Compound & Symmetry & Theory & Volume of the conventional unit cell (Z = 2) [Å³] & Volume per atom [Å³] \\
\hline
SnBiSbTe$_4$ & I-4m2, tetragonal & MACE-MPA-0 (machine-learned potential) & 491.3 & 35.09 \\